First-principles data

AgAlO3 (Pmma) | r²SCAN | unit-cell volume (Z = 2) 125.1 Å³
magnesium yttrium copper silicide MgYCu2Si2 (No. 164) | GGA-PBEsol | unit cell volume (Z = 1) 96.31 Å³ | volume per atom 16.05 Å³
YPd2Sn (Fm-3m) | optB88-vdW | unit cell volume 319.0 Å³ | number of formula units Z 4
NbCu6Al5 (Cmmm) | r²SCAN | unit cell volume 321.3 Å³ | number of formula units Z 2